{"formula": "monoclinic C5H3N2S2", "sg": "P2_1, #4", "xc": "r2SCAN+rVV10", "hole mass (at 9° from a) [m_e]": 0.61, "hole mass (at 9° from the normal to the ab plane) [m_e]": 5.5, "hole mass (along b) [m_e]": 22}
{"formula": "orthorhombic RaPb2Se3", "sg": "Immm, #71", "xc": "r2SCAN+rVV10", "hole mass (along b) [m_e]": 0.37, "hole mass (along c) [m_e]": 0.42, "hole mass (along a) [m_e]": 0.84}